First-principles data

* LaCoAl$_{11}$ (C2/m, #12): r2SCAN states at the Fermi level per eV per atom of its element (La 5d) 0.55, states at the Fermi level per eV per atom of its element (La 4f) 0.17, states at the Fermi level per eV per atom of its element (Co 3d) 0.80, states at the Fermi level per eV per atom of its element (Al 3p) 0.22
* CaIrZn$_4$ (Pmma, #51): r2SCAN states at the Fermi level per eV per atom of its element (Ca 3d) 0.44, states at the Fermi level per eV per atom of its element (Ir 5d) 0.38, states at the Fermi level per eV per atom of its element (Zn 3d) 0.007
* Cu3PO4 (P-43m): r2SCAN states at the Fermi level per eV per atom of its element (Cu 3d) 0.21, states at the Fermi level per eV per atom of its element (P 3p) 0.002, states at the Fermi level per eV per atom of its element (O 2p) 0.040
* MnNbTe$_4$ (P2/m, #10): r2SCAN+rVV10 states at the Fermi level per eV per atom of its element (Mn 3d) 0.16, states at the Fermi level per eV per atom of its element (Nb 4d) 0.76, states at the Fermi level per eV per atom of its element (Te 5s) 0.008, states at the Fermi level per eV per atom of its element (Te 5p) 0.29
* LaNiSb (P6$_3$mc, #186): r2SCAN states at the Fermi level per eV per atom of its element (La 5d) 0.51, states at the Fermi level per eV per atom of its element (La 4f) 0.039, states at the Fermi level per eV per atom of its element (Ni 3d) 0.20, states at the Fermi level per eV per atom of its element (Sb 5s) 0.002, states at the Fermi level per eV per atom of its element (Sb 5p) 0.12
* InZrTe (P4/nmm): r2SCAN states at the Fermi level per eV per atom of its element (In 5s) 0.025, states at the Fermi level per eV per atom of its element (In 5p) 0.38, states at the Fermi level per eV per atom of its element (Zr 4d) 0.81, states at the Fermi level per eV per atom of its element (Te 5s) 0.007, states at the Fermi level per eV per atom of its element (Te 5p) 0.20
* Sc$_4$ZnGa$_3$ (R$\bar{3}$m, #166): r2SCAN states at the Fermi level per eV per atom of its element (Sc 3d) 0.72, states at the Fermi level per eV per atom of its element (Zn 3d) 0.010, states at the Fermi level per eV per atom of its element (Ga 4s) 0.022, states at the Fermi level per eV per atom of its element (Ga 4p) 0.13
* ScTi$_2$GaN (P4/mmm, #123): r2SCAN states at the Fermi level per eV per atom of its element (Sc 3d) 0.59, states at the Fermi level per eV per atom of its element (Ti 3d) 1.17, states at the Fermi level per eV per atom of its element (Ga 4s) 0.007, states at the Fermi level per eV per atom of its element (Ga 4p) 0.082, states at the Fermi level per eV per atom of its element (N 2p) 0.049
* MnCoRh$_2$ (P4/mmm, #123): r2SCAN states at the Fermi level per eV per atom of its element (Mn 3d) 0.32, states at the Fermi level per eV per atom of its element (Co 3d) 0.75, states at the Fermi level per eV per atom of its element (Rh 4d) 0.57
* Ti$_6$FePd (C2/m, #12): r2SCAN states at the Fermi level per eV per atom of its element (Ti 3d) 0.81, states at the Fermi level per eV per atom of its element (Fe 3d) 0.41, states at the Fermi level per eV per atom of its element (Pd 4d) 0.27
* RuIrO4 (I41md): r2SCAN states at the Fermi level per eV per atom of its element (Ru 4d) 0.35, states at the Fermi level per eV per atom of its element (Ir 5d) 0.43, states at the Fermi level per eV per atom of its element (O 2p) 0.14
* Zr4AuInN2 (P-6m2): r2SCAN states at the Fermi level per eV per atom of its element (Zr 4d) 0.60, states at the Fermi level per eV per atom of its element (Au 5d) 0.11, states at the Fermi level per eV per atom of its element (In 5s) 0.015, states at the Fermi level per eV per atom of its element (In 5p) 0.16, states at the Fermi level per eV per atom of its element (N 2p) 0.078
* Ag$_2$Al$_5$ (R$\bar{3}$m, #166): r2SCAN states at the Fermi level per eV per atom of its element (Ag 4d) 0.065, states at the Fermi level per eV per atom of its element (Al 3p) 0.26
* Ag$_3$In$_2$Ga (Cmcm, #63): r2SCAN states at the Fermi level per eV per atom of its element (Ag 4d) 0.051, states at the Fermi level per eV per atom of its element (In 5s) 0.11, states at the Fermi level per eV per atom of its element (In 5p) 0.43, states at the Fermi level per eV per atom of its element (Ga 4s) 0.11, states at the Fermi level per eV per atom of its element (Ga 4p) 0.47
* IrAl$_5$ (I4/mcm, #140): r2SCAN states at the Fermi level per eV per atom of its element (Ir 5d) 0.12, states at the Fermi level per eV per atom of its element (Al 3p) 0.19
* MnSAt (Pmmn, #59): r2SCAN+rVV10 states at the Fermi level per eV per atom of its element (Mn 3d) 0.37, states at the Fermi level per eV per atom of its element (S 3p) 0.36, states at the Fermi level per eV per atom of its element (At 6p) 0.53
* Ti$_3$Fe$_2$Ni (P4/mmm, #123): r2SCAN states at the Fermi level per eV per atom of its element (Ti 3d) 0.56, states at the Fermi level per eV per atom of its element (Fe 3d) 0.37, states at the Fermi level per eV per atom of its element (Ni 3d) 0.52
* Ba$_3$SnAs$_3$ (Pnma, #62): r2SCAN+rVV10 states at the Fermi level per eV per atom of its element (Ba 5d) 0.039, states at the Fermi level per eV per atom of its element (Sn 5s) 0.081, states at the Fermi level per eV per atom of its element (Sn 5p) 0.072, states at the Fermi level per eV per atom of its element (As 4s) 0.008, states at the Fermi level per eV per atom of its element (As 4p) 0.052
* CaMo$_2$Ge$_2$C (P4/mmm, #123): r2SCAN states at the Fermi level per eV per atom of its element (Ca 3d) 0.13, states at the Fermi level per eV per atom of its element (Mo 4d) 0.91, states at the Fermi level per eV per atom of its element (Ge 4s) 0.026, states at the Fermi level per eV per atom of its element (Ge 4p) 0.21, states at the Fermi level per eV per atom of its element (C 2p) 0.15
* NiRh$_6$Pd (C2/m, #12): r2SCAN states at the Fermi level per eV per atom of its element (Ni 3d) 1.23, states at the Fermi level per eV per atom of its element (Rh 4d) 1.16, states at the Fermi level per eV per atom of its element (Pd 4d) 0.89
* Sc$_6$ZnP$_2$Se$_3$ (C2/m, #12): r2SCAN states at the Fermi level per eV per atom of its element (Sc 3d) 0.53, states at the Fermi level per eV per atom of its element (Zn 3d) 0.009, states at the Fermi level per eV per atom of its element (P 3p) 0.055, states at the Fermi level per eV per atom of its element (Se 4p) 0.073
* AgAu$_3$ (I4/mmm, #139): r2SCAN states at the Fermi level per eV per atom of its element (Ag 4d) 0.045, states at the Fermi level per eV per atom of its element (Au 5d) 0.080
* Sr$_3$PdP$_4$ (Immm, #71): r2SCAN states at the Fermi level per eV per atom of its element (Sr 4d) 0.089, states at the Fermi level per eV per atom of its element (Pd 4d) 0.26, states at the Fermi level per eV per atom of its element (P 3p) 0.20
* Sc$_3$NiAu$_2$Zn$_3$ (P$\bar{6}$2m, #189): r2SCAN states at the Fermi level per eV per atom of its element (Sc 3d) 1.08, states at the Fermi level per eV per atom of its element (Ni 3d) 0.55, states at the Fermi level per eV per atom of its element (Au 5d) 0.066, states at the Fermi level per eV per atom of its element (Zn 3d) 0.011